Computed values

Calculations on Cs2 P2 Si1 in No. 72 with r2SCAN+rVV10 yield a calculated direct band gap of 1.83 eV.